Crystal & Symmetry & System & Theory & Remark & Result & observed \\
\hline
In$_2$ZnGeN$_4$ & Pm & - & LDA & doubtful: it includes the strain energy of another functional's geometry & formation energy -0.36 eV per atom & - \\
orthorhombic GeS & Pnma & - & LDA & doubtful: it includes the strain energy of another functional's geometry & formation energy -0.36 eV per atom & formation enthalpy = -69 kJ/mol (orthorhombic) \\
Cd$_4$SSe$_2$Te & R3m & neutral point defect $\mathrm{F_{i}}$, 48-atom host supercell, chemical potentials taken from the elemental phases & SevenNet-l3i5+D3(BJ) (machine-learned potential) & - & formation energy -2.34 eV & - \\
Al$_3$Si$_5$As$_3$ & R3m & - & r2SCAN & - & theoretical band gap 0.00 eV & - \\